Compound, Symmetry, Case, lab value, Functional, Remark, Result
Ni2TeO6, P42/mnm, -, -, HSE06 hybrid DFT, -, calculated lowest direct bandgap 0.77 eV
Fe4CoB2P, I4/mcm, -, -, r2SCAN meta-GGA, -, ε2 at 3 eV excluding the intraband (Drude) term 13; ε2 at 5 eV excluding the intraband (Drude) term 7.8
CrFeZn2 intermetallic, P4mm, -, -, r2SCAN meta-GGA, -, "plasma frequency ωp 3.85 eV; Fermi velocity vF (rms) 4.49 ×10⁵ m/s; ρ·λ 16.9 ×10⁻¹⁶ Ω m²; ωp,min 2.92 eV; largest principal plasma frequency 4.24 eV; ρλ product along the best axis 14.3 ×10⁻¹⁶ Ω m²"
gadolinium vanadium oxide (GdVO3), Pc, -, "GdVO3 (perovskite, Pnma): density 7.41 g/cm³ (from unit-cell volume)", r2SCAN+U, -, energy above hull (E_hull) 196 meV per atom; crystallographic density Dx 7.09 g/cm3
B2NP, Pmn21, -, -, DFT (PBEsol), -, average volume per atom 8.6 Å3/atom
Bi3Se4Br, C2/m, at T = 300 K, -, r2SCAN+rVV10, -, phonon thermal conductivity in the a direction inside one 100 nm grain 0.42 W/mK; κL ∥ b (within one 100 nm grain) 1.2 W/mK; lattice thermal conductivity κL of an individual 100 nm crystallite along the c axis 0.49 W/mK
TlInS2-III, -, -, -, r2SCAN with spin–orbit coupling, "The undoped crystal's own electrons and holes change the coefficient by 10 μV/K or more up to 10¹⁸ per cm³ at 600 K and up to 10¹⁹ at 900 K, and the second set's often at heavier doping and lower temperature too. Those values hang on the gap, and on giving electrons and holes the same relaxation time. r2SCAN usually makes a gap too narrow. HSE06 gives these bands a gap of 0.82 eV", a-axis electrical conductivity per relaxation time σ/τ of the undoped material at room temperature 5.7e-05 ×10¹⁸ per Ω m s; a-axis electrical conductivity per relaxation time σ/τ of the undoped material at 600 K 0.027 ×10¹⁸ per Ω m s; a-axis electrical conductivity per relaxation time σ/τ of the undoped material at 900 K 0.27 ×10¹⁸ per Ω m s; σcc/τ at zero doping and T = 300 K 0.00015 ×10¹⁸ per Ω m s; σcc/τ at zero doping and T = 600 K 0.058 ×10¹⁸ per Ω m s; σcc/τ at zero doping and T = 900 K 0.49 ×10¹⁸ per Ω m s
calcium rhodium silicide (Ca2RhSi), R3m, -, -, r2SCAN+rVV10, -, hyperbolic spectral bandwidth Δ(ħω) 0.26 eV; mean imaginary part of the interband dielectric function from 800 to 2500 nm 16
Ti4IrZn3 intermetallic, P4/mmm, -, -, r2SCAN meta-GGA, -, bulk elastic modulus 145 GPa
Ca on a ZnSe(001) substrate, -, -, -, r2SCAN meta-GGA, -, interfacial energy -4.62 J m-2
Fm-3m Ir(110) on F-43m BAs(110), -, -, -, r2SCAN+rVV10, -, shortest nearest-neighbor distance across the interface 2.03 Å; interface dipole (ID) 0.00 eV
MgPSeS2, C2/m, Br on S's site, -, r2SCAN+rVV10 with HSE06 band edges, -, PL band width W(300 K) for electron capture by the +1 state 0.58 eV